Calculated properties

## LaBiSc2O6 in R3
r²SCAN+D3(BJ)-ATM results
ΔEf: -3.22 eV/atom

## Sc2SiBSe in P-6m2
DFT (r2SCAN) results
ΔEf: -1.17 eV/atom

## KIn2WF8 in C2/m
r²SCAN+U results
ΔEf: -2.54 eV/atom

## Rb2HgV2O7 in R-3m
DFT (r2SCAN) results
ΔEf: -2.13 eV/atom

## La2YAgS5 in Cmc21
DFT (r2SCAN) results
ΔEf: -2.07 eV/atom

## SnIn2S4 in Cmcm
MS-B86bl results
remark: doubtful: it includes the strain energy of another functional's geometry
ΔEf: -0.39 eV/atom

## MoSnPtS6 in P312, two-dimensional structure, 1L
r²SCAN+rVV10 results
ΔEf: -0.45 eV/atom

## GeIrO4 in P2/m
DFT (r2SCAN) results
ΔEf: -1.17 eV/atom